Formula	Space group	System	Method	Remark	Result
RbAl2GeAs	P3m1	temperature: 300	Boltzmann equation in PET-MAD, on a structure that the potential relaxed and DFT didn't	-	lattice thermal conductivity (LTC) along the highest-LTC direction, MLFF-based BTE, 300 K 4.16 W/(m·K); LTC in the most thermally resistive direction at room temperature from the phonon Boltzmann equation with MLIP force constants 1.79 W/(m·K); lattice thermal conductivity anisotropy ratio κ_max/κ_min at room temperature (BTE, machine-learned potential) 2.33; Tr(κL)/3 of the isotope-pure crystal at room temperature from the phonon Boltzmann equation with an ML interatomic potential 3.41 W/(m·K); wave-like tunneling fraction of κL at room temperature from the Boltzmann transport equation with a machine learning potential 1.83 %; relative contribution of four-phonon processes to the scattering of heat-carrying modes at room temperature, from the Boltzmann transport equation with a machine-learned potential 15.9 %
Mg2MnCl6	No. 12	non-spin-polarized	DFT (PBEsol)	doubtful: it includes the strain energy of another functional's geometry	ΔE vs. FM start 1959 meV per Mn atom
YSc3P4	No. 65	-	r2SCAN meta-GGA	-	average partial charge on yttrium by Bader partitioning 1.82 e; average partial charge on scandium by Bader partitioning 1.72 e; average partial charge on phosphorus by Bader partitioning -1.75 e
PtP3	No. 204	spin-orbit: if heavy	Eliashberg theory (on r2SCAN's linear response, with PBEsol's spin-orbit correction)	-	isotropic Eliashberg Tc 6.6 K; r2SCAN superconducting critical temperature from the anisotropic Eliashberg equations with any spin–orbit coupling (SOC) correction applied 7.9 K; electron-phonon coupling constant λ 0.66; Allen-Dynes logarithmic average frequency ωln (r2SCAN, any SOC correction included) 28.7 meV; γ (r2SCAN, with SOC correction if any) 7.21 mJ/(mol K²); clean-limit London penetration depth (r2SCAN, with any spin-orbit correction) 104 nm
C24H20BNa	No. 121	-	r2SCAN+rVV10	-	average partial charge on sodium by Bader partitioning 0.91 e; average partial charge on boron by Bader partitioning 1.99 e; average partial charge on carbon by Bader partitioning -0.15 e; average partial charge on hydrogen by Bader partitioning 0.04 e
KBiSe2	R3m	at 3 GPa	r2SCAN meta-GGA	-	static dielectric constant ε0 28.9
YMg3Cu3	No. 176	-	r2SCAN meta-GGA	-	unscreened intraband plasma energy 4.24 eV; lowest principal unscreened plasma frequency 3.77 eV; lowest-energy plasmon 11.92 eV; −Re(ε)/Im(ε) at a wavelength of 633 nm 0.98; solar absorptance of an opaque sample 27 %; visible light transmission (VLT) through a 10 nm film 27 %
Sc5Pt2Au3Sn3Bi2	No. 44	-	HSE06 hybrid DFT	-	ΔHf -0.95 eV/atom
CuGa3As2Se2	P-4m2	-	HSE06+D3	-	calculated smallest direct gap 1.16 eV; calculated electronic band gap Eg with SOC included 1.08 eV; density 5.57 g/cc; energy relative to competing phases 12 meV/atom
Ir8Ni	No. 139	-	OFR2	-	D(E) averaged from about 0.2 eV below to about 0.2 eV above EF 1.122 states/eV per atom
LuScCu2O2S2	No. 99	-	MACE-MPA-0 (machine-learned potential)	without LO-TO splitting	highest Γ-point phonon frequency 520 cm-1
NbVB4	No. 47	m/n superlattice, m = 1, n = 1	r2SCAN meta-GGA	-	density 6.048 g/cc; nearest-neighbor distance averaged over all atoms 1.943 Å; unit-cell parameter a 3.053 Å; b 3.189 Å; unit cell dimension c 5.275 Å; average distance between Nb and its 12 nearest neighbours 2.392 Å
C8H10MnN12	No. 2	-	r2SCAN+rVV10	-	mean onsite force constant of the manganese atoms 119 N/m; mean onsite force constant of the carbon atoms 818 N/m; mean onsite force constant of the nitrogen atoms 684 N/m; mean onsite force constant of the hydrogen atoms 242 N/m
MgMn2F6	No. 136	-	r2SCAN+U	-	EFG Vzz (Mg) 0.65 ×10²¹ V/m²; Mg quadrupolar asymmetry parameter ηQ 0.38; magnitude of the Mg quadrupole coupling constant 3.15 MHz; highest Mg NQR frequency 0.920 MHz; EFG Vzz (Mn) 2.60 ×10²¹ V/m²; Mn quadrupolar asymmetry parameter ηQ 0.02
amorphous B0.478C0.076N0.446:H (8 at.% H, mass density 2.928 g cm⁻³)	-	-	r2SCAN+rVV10	a learned potential made the glass; the glass is under strong stress; this method failed its lab check; its conductivities tend to be low	Allen-Feldman thermal conductivity at 100 K 0.455 W/(m·K); Allen-Feldman thermal conductivity at 150 K 0.856 W/(m·K); Allen-Feldman thermal conductivity at 200 K 1.26 W/(m·K); Allen-Feldman thermal conductivity at 250 K 1.63 W/(m·K); Allen-Feldman thermal conductivity at 400 K 2.42 W/(m·K); Allen-Feldman thermal conductivity at 500 K 2.74 W/(m·K)
Ta2RuAu	No. 139	-	r2SCAN meta-GGA	-	Ta quadrupolar asymmetry parameter ηQ 0.00; EFG Vzz (Ru) -5.20 ×10²¹ V/m²; Ru quadrupolar asymmetry parameter ηQ 0.00
BaZnSn2F8	No. 2	-	r2SCAN+rVV10	-	G 12.5 GPa; Young's modulus E 33.3 GPa; transverse contraction ratio 0.34; density 5.35 g/cc; B 33.3 GPa; universal anisotropy index A^U 5.5
BaRhZnIn2	No. 123	-	r2SCAN meta-GGA	-	absorption cross section per particle volume (C_abs/V) for a small sphere immersed in water, 400 to 700 nm 14 μm²/μm³; absorption cross section per particle volume (C_abs/V) for a small sphere immersed in water, 700 to 1350 nm 4.5 μm²/μm³
Li4BiRhO6	No. 5	-	r2SCAN meta-GGA	-	effective mass of electrons at an angle of 14° to the normal of the ab plane 0.88 mₑ; b-axis electron effective mass 1.2 mₑ; electron mass 14° off the a-axis 1.5 mₑ
KLiPO3F·H2O	No. 14	temp. 300 K	r2SCAN meta-GGA	-	frequency below which phonons contribute 50% of κL 49 cm-1; frequency below which phonons contribute 90% of κL 147 cm-1
Ba2CoSi2O7	No. 15	temp. 600 K	r2SCAN+U	-	median mean free path of heat-carrying phonons 13 nm; median group velocity vg of the heat carriers 2.5 km s⁻¹; κ-weighted median phonon relaxation time 4.4 ps
Pt6Zn8Ga	No. 148	-	r2SCAN meta-GGA	-	EFG Vzz (Ga) 11.0 ×10²¹ V/m²; Ga quadrupolar asymmetry parameter ηQ 0.00; magnitude of the Ga quadrupole coupling constant 45.5 MHz; highest Ga NQR frequency 22.8 MHz
MgZrN2	No. 141	conduction-band electrons	HSE06 with spin–orbit coupling	-	Seebeck coefficient at 900 K and a carrier concentration of 1e+18 cm⁻³ -512 μV K⁻¹; Seebeck coefficient at 900 K and a carrier concentration of 1e+19 cm⁻³ -316 μV K⁻¹; Seebeck coefficient at 900 K and a carrier concentration of 1e+20 cm⁻³ -139 μV K⁻¹
monoclinic Ga2O3	-	C_O-Li_Ga	r2SCAN meta-GGA	C_O–Li_Ga(+4) has rearranged away from the named sites	trap level Et − Ev (4+/2+) 1.81 eV
stibioclaudetite (SbAsO3)	P21/c	Te on Sb's site, in the growth that favours it most	r2SCAN+rVV10 with HSE06 band edges	-	formation energy E_f of the defect with charge +1 for a Fermi level at the top of the valence band -0.97 eV; formation energy E_f of the defect with charge 0 for a Fermi level at the top of the valence band 2.12 eV; formation energy E_f of the defect with charge -1 for a Fermi level at the top of the valence band 4.86 eV; formation energy E_f of the defect with charge -2 for a Fermi level at the top of the valence band 8.59 eV; formation energy E_f of the defect with charge -3 for a Fermi level at the top of the valence band 11.74 eV
K2Na2PoTe	No. 99	m/n superlattice, m = 1, n = 1	DFT (PBEsol)	-	lowest photon energy hν with α ≥ 10 μm⁻¹ 2.748 eV; optical reflectivity at a wavelength of 589 nm 20.27 %; index of refraction at 589 nm 2.619; extinction coefficient at 589 nm 0.203; index of refraction at 193 nm 0.972; extinction coefficient at 193 nm 1.612
Si4O7	No. 145	-	HSE06 hybrid DFT	-	calculated smallest direct gap 4.14 eV; density 2.63 g/cc; energy relative to competing phases 103 meV/atom
rutile SnO2	No. 136	-3% strain along [001], no Poisson relaxation	rigid-ion Morse (force field)	-	lowest zone-center optical phonon frequency (negative if imaginary) 157.8 cm-1
anatase (TiO2)	-	Mo_Ti, at the chemical potential limit most favorable to the defect	r2SCAN with HSE06 band edges	further charges may be stable	formation energy with the Fermi level at midgap -1.63 eV
Cu3Se2	R32	+3.6% biaxial strain in the (0001) plane	AM05	-	D(E) averaged from about 0.2 eV below to about 0.2 eV above EF 0.670 states/eV per atom
ScPd2Zn3	No. 191	(0001)-oriented surface, terminated by 3 Zn over ScPd2	r2SCAN meta-GGA	-	work function Φ 4.53 eV
PtMg2	Fm-3m	-	DFT-LDA	-	highest Γ-point phonon frequency of the simulation cell 315.4 cm-1